Formula; Space group; Theory; Result
Ta₄W; I4/m; DFT (r2SCAN); "unscreened free-electron (Drude) plasma energy 6.54 eV; minimum unscreened plasma energy over polarizations 6.02 eV; α_s (opaque sample) 36 %; T_vis of a 10 nm film 30 %; avg. Im ε_inter for λ from 800 to 2500 nm 33"
LaMgPd₂P₂; P3̄m1; DFT (r2SCAN); "unscreened free-electron (Drude) plasma energy 3.83 eV; minimum unscreened plasma energy over polarizations 2.27 eV; lowest plasmon energy ħω_pl 15.35 eV; α_s (opaque sample) 53 %; T_vis of a 10 nm film 45 %; hyperbolic window width 0.00 eV"
Ni₅Pt₃; P4/mmm; DFT (r2SCAN); "unscreened free-electron (Drude) plasma energy 6.67 eV; minimum unscreened plasma energy over polarizations 5.88 eV; −ε_1/ε_2 at 633 nm 0.80; α_s (opaque sample) 26 %; T_vis of a 10 nm film 21 %; hyperbolic window width 0.00 eV"
Ba₂MgCu₃Sn₄; P4̄m2; DFT (r2SCAN); "unscreened free-electron (Drude) plasma energy 4.52 eV; minimum unscreened plasma energy over polarizations 3.27 eV; lowest plasmon energy ħω_pl 11.60 eV; −ε_1/ε_2 at 633 nm 0.04; α_s (opaque sample) 43 %; T_vis of a 10 nm film 40 %"
Mg₃Ag₄Al₂; C2/m; DFT (r2SCAN); "unscreened free-electron (Drude) plasma energy 6.15 eV; minimum unscreened plasma energy over polarizations 5.87 eV; lowest plasmon energy ħω_pl 10.00 eV; −ε_1/ε_2 at 633 nm 0.36; α_s (opaque sample) 29 %; T_vis of a 10 nm film 15 %"
Ca2Co12P7; P-6; DFT (r2SCAN); "unscreened free-electron (Drude) plasma energy 1.40 eV; minimum unscreened plasma energy over polarizations 0.92 eV; lowest plasmon energy ħω_pl 20.51 eV; α_s (opaque sample) 45 %; T_vis of a 10 nm film 23 %; hyperbolic window width 0.00 eV"
Sr₂Sn₃Ge; Imm2; DFT (r2SCAN); "unscreened free-electron (Drude) plasma energy 4.71 eV; minimum unscreened plasma energy over polarizations 3.66 eV; lowest plasmon energy ħω_pl 11.49 eV; α_s (opaque sample) 47 %; T_vis of a 10 nm film 29 %; hyperbolic window width 0.61 eV"
YPtZnAl₂; I4mm; DFT (r2SCAN); "unscreened free-electron (Drude) plasma energy 5.52 eV; minimum unscreened plasma energy over polarizations 5.09 eV; lowest plasmon energy ħω_pl 14.86 eV; −ε_1/ε_2 at 633 nm 0.47; α_s (opaque sample) 35 %; T_vis of a 10 nm film 30 %"
NdPtAl; Pnma; DFT (r2SCAN); "unscreened free-electron (Drude) plasma energy 3.25 eV; minimum unscreened plasma energy over polarizations 2.60 eV; lowest plasmon energy ħω_pl 14.31 eV; −ε_1/ε_2 at 633 nm 0.15; α_s (opaque sample) 40 %; T_vis of a 10 nm film 28 %"
CaAg4Al4; I4/m; DFT (r2SCAN); "unscreened free-electron (Drude) plasma energy 3.73 eV; minimum unscreened plasma energy over polarizations 3.29 eV; lowest plasmon energy ħω_pl 10.70 eV; −ε_1/ε_2 at 633 nm 0.09; α_s (opaque sample) 39 %; T_vis of a 10 nm film 18 %"
Ni₂₀Zn₃B₆; Fm3̄m; DFT (r2SCAN); "unscreened free-electron (Drude) plasma energy 2.52 eV; −ε_1/ε_2 at 633 nm 0.49; α_s (opaque sample) 36 %; T_vis of a 10 nm film 30 %; avg. Im ε_inter for λ from 800 to 2500 nm 63"
LaYNiRh; Amm2; DFT (r2SCAN); "unscreened free-electron (Drude) plasma energy 4.00 eV; minimum unscreened plasma energy over polarizations 3.64 eV; lowest plasmon energy ħω_pl 10.07 eV; −ε_1/ε_2 at 633 nm 0.07; α_s (opaque sample) 42 %; T_vis of a 10 nm film 20 %"
ScHf₂InN; P4/mmm; DFT (r2SCAN); "unscreened free-electron (Drude) plasma energy 3.82 eV; minimum unscreened plasma energy over polarizations 3.60 eV; lowest plasmon energy ħω_pl 13.65 eV; α_s (opaque sample) 50 %; T_vis of a 10 nm film 19 %; hyperbolic window width 0.00 eV"
BaPt₂In₅; Immm; DFT (r2SCAN); "unscreened free-electron (Drude) plasma energy 4.53 eV; minimum unscreened plasma energy over polarizations 3.93 eV; lowest plasmon energy ħω_pl 11.59 eV; −ε_1/ε_2 at 633 nm 0.55; α_s (opaque sample) 37 %; T_vis of a 10 nm film 25 %"
La₃Cu₁₁; Immm; DFT (r2SCAN); "unscreened free-electron (Drude) plasma energy 3.49 eV; minimum unscreened plasma energy over polarizations 2.69 eV; lowest plasmon energy ħω_pl 12.21 eV; −ε_1/ε_2 at 633 nm 0.53; α_s (opaque sample) 36 %; T_vis of a 10 nm film 32 %"
Sr₂NiRh₃As₄; P4̄m2; DFT (r2SCAN); "unscreened free-electron (Drude) plasma energy 4.24 eV; minimum unscreened plasma energy over polarizations 2.68 eV; lowest plasmon energy ħω_pl 16.14 eV; −ε_1/ε_2 at 633 nm 0.39; α_s (opaque sample) 41 %; T_vis of a 10 nm film 42 %"